crystal & symmetry & functional & result \\
\hline
TaWS$_3$Te & Cm, no. 8 & optB88-vdW & unit-cell volume 254.3 Å³; number of atoms in the cell 12 \\
Ti$_2$MoS$_5$Se & Cm, no. 8 & HSE06+D3(BJ) & unit-cell volume 318.1 Å³; number of formula units Z 2; volume per atom 17.67 Å³ \\
NaCdP & P4/nmm, no. 129 & DFT-HSE06 & unit-cell volume (Z = 2) 133.3 Å³ \\
L21 ScAu$_2$In & - & DFT-r2SCAN & unit-cell volume (Z = 4) 306.8 Å³; volume per atom 19.18 Å³ \\